Calculated properties

Formula & Space group & Functional & Remark & Total magnetic moment [μB/formula unit] \\
\hline
Nb(BF$_4$)F$_4$ & Imm2, No. 44 & DFT-r2SCAN & - & 0.00 \\
CsNdZnTe$_3$ & Cmcm, No. 63 & DFT-r2SCAN & 4f moments left out & 0.00 \\